Computed values

## Ba2Pt6GeAs in R-3m
MACE-MPA-0 (machine-learned potential) results
energy of formation: -0.7 eV per atom

## BaIr6Ga12 in R-3m
r2SCAN meta-GGA results
energy of formation: -0.5 eV per atom